Simulation summary

zinc ruthenium osmium fluoride (Zn3Ru2OsF18) (space group #143) was studied in LDA (remark: another spin order may be lower), where its net magnetic moment equals 6.0 μB/formula unit.
Within r2SCAN+rVV10, thallium cadmium telluride (Tl2Cd3Te4) (space group #62) is found to have a net magnetic moment of 0.00 μB per formula unit.
Sr2MnGe3(PO4)6 (space group #2) was studied in r2SCANh (remark: the magnetic order is undecided), where its total spin moment equals 5.00 μB/formula unit.
Within HSE, Li2Zn2InGaP4 (space group #115) is found to have a magnetic moment of 0.00 μB/formula unit.